crystal & symmetry & case & functional & result \\
\hline
C15b MgCu₄Sn & - & +1% biaxial strain in the (001) plane & DFT (r2SCAN) & atomic volume 14 Å3/atom \\
Ga₅Al₂P₅Sb₂ & R3m & - & MACE-MPA-0 (machine-learned potential) & bulk modulus B 69 GPa \\